DFT results

Within hybrid DFT (HSE06), the N–S complex (NAs–SAs) in zinc blende AsGa (remark: the host may rearrange around N_As–S_As(-1); shallow levels aren't counted) is found to have a lowest charge at which the defect is stable of -1 e.

Ag2Hg7I6P8 (C2/m) was studied in r2SCAN+rVV10, where its m*_DOS (electrons) equals 0.86 mₑ, its conduction band effective density of states N_c at 300 K equals 2e+19 per cm³, its energy separation to the next conduction band equals 0.70 eV, its hole effective mass equals 0.70 mₑ, its m_h* (DOS) equals 1.9 mₑ and its effective DOS N_v (T = 300 K) equals 6.8e+19 per cm³.

Within DFT (r2SCAN), Zr2SeS2 (Immm) is found to have a formation energy from the elements of -1.7 eV per atom.

Tl3IrF6 (Immm) was studied in r2SCAN with spin–orbit coupling, where its VB spin splitting equals 0.00 meV, its spin-splitting coefficient α_VB equals 0.00 eV Å, its spin splitting Δ_CB equals 0.00 meV and its spin-splitting coefficient α_CB equals 0.00 eV Å.

Mg2Ga5 intermetallic (I4/mmm) was studied in DFT (r2SCAN), where its phonon-limited resistivity at 300 K along the most conductive direction (r2SCAN) equals 13.65 micro-ohm cm.

Sc0.8Y0.2O1.5 on top of GaN was studied in r2SCAN with hybrid band edges (remark: a learned potential made the glass; this method failed a lab check: barrier for electrons), where its CBO (Sc0.8Y0.2O1.5 minus GaN) equals 1.766 eV.

Al2AsP (P-4m2) ((110) in-plane biaxial strain of -3%) was studied in PBEsol on HSE06 bands with spin–orbit coupling, where its isotropic average of the electron mobility at T = 300 K equals 572.1 cm²/(V s), its average electron mobility in the strained plane at 300 K equals 501.4 cm²/(V s), its mobility of electrons along the normal to the strained plane at T = 300 K equals 713.4 cm²/(V s), its orientation-averaged mobility of holes at 300 K equals 250.4 cm²/(V s), its 300 K average hole mobility in the plane of the applied strain equals 268.3 cm²/(V s) and its out-of-plane hole mobility at 300 K (normal to the strain plane) equals 214.5 cm²/(V s).

Electrons in α-BaZn2As2 (Pnma) was studied in HSE06 with spin–orbit coupling, where its max. power factor/τ (T = 300 K) equals 3.9 ×10¹⁰ W/(m K² s) and its max. power factor/τ (T = 900 K) equals 23 ×10¹⁰ W/(m K² s).

Within HSE06 with spin–orbit coupling, p-type transport in tin selenide (SnSe5) (C2/m) is found to have a S at carrier concentration 1e+18 cm⁻³ and T = 300 K of 545 uV/K, a S at carrier concentration 1e+19 cm⁻³ and T = 300 K of 350 uV/K, a S at carrier concentration 1e+20 cm⁻³ and T = 300 K of 173 uV/K and a S at carrier concentration 1e+21 cm⁻³ and T = 300 K of 46 uV/K.

quaternary Heusler CrFeCoGe (F-43m) (+1.6% biaxial strain in the (001) plane) was studied in r2SCAN+rVV10, where its ⟨v_F⟩ equals 1.990 10⁵ m/s, its degree of spin polarisation around E_F equals 95.08 %, its highest spin magnetic moment among all atomic sites equals 2.104 μB, its orbital contribution to the magnetic moment of the most magnetic element equals -0.010 μB and its strain energy E_s equals 2.003 meV per atom.

Within hybrid DFT (HSE06), N on Te's site in BaSc2Te4 (Pnma) (site 4c at 0.09 0.25 0.57) is found to have a (0/-1) defect level above the top of the valence band of 0.02 eV and a (0/-1) defect level below the bottom of the conduction band of 1.02 eV.

Within DFT (r2SCAN), Ag5Zn2 intermetallic (C2/c) is found to have an absorption cross section per particle volume (C_abs/V) for a small sphere immersed in water, 400 to 700 nm of 20 μm²/μm³ and an absorption cross section per particle volume (C_abs/V) for a small sphere immersed in water, 700 to 1350 nm of 1.2 μm²/μm³.

TiMo (Cmmm) was studied in DFT (r2SCAN), where its average QTAIM charge of Ti equals 0.92 e and its average QTAIM charge of Mo equals -0.92 e.

Within DFT (r2SCAN), SrPtCd intermetallic (Pnma) is found to have an average QTAIM charge of Sr of 1.36 e, an average QTAIM charge of Pt of -1.44 e and an average QTAIM charge of Cd of 0.08 e.

Within hybrid DFT (HSE06), the (001) surface of MnP2O6 (C2/c) (ending in 2 O over O and P, from the bulk band edges) is found to have a surface ionization energy of 8.0 eV.

Within DFT (r2SCAN), zirconium zinc silicide (ZrZn2Si) (P4/mmm) is found to have an interband ε_2 at 0.5 eV of 23, an interband ε_2 at 0.75 eV of 21, an interband ε_2 at 1 eV of 16, an interband ε_2 at 1.25 eV of 13, an interband ε_2 at 1.5 eV of 11 and an interband ε_2 at 2 eV of 19.